DFT results

With MACE-MPA-0 (machine-learned potential), we obtain for LiPdSn2 (Fm-3m) a unit cell volume (16 atoms) of 316.4 Å³.
With revPBE, we obtain for Cu₃SbSe₄ (No. 121) a unit cell volume (Z = 2) of 384.8 Å³.
With MACE-MPA-0 (machine-learned potential), we obtain for ZnCd₂Mg₃O₆ (No. 12) a unit cell volume of 266.1 Å³, a number of formula units Z of 2 and a volume per atom of 11.09 Å³.
Calculations on ordered GaP₀.₅As₀.₅ (No. 31) with PET-OMat-S (machine-learned potential) yield a unit cell volume (8 atoms) of 178.2 Å³.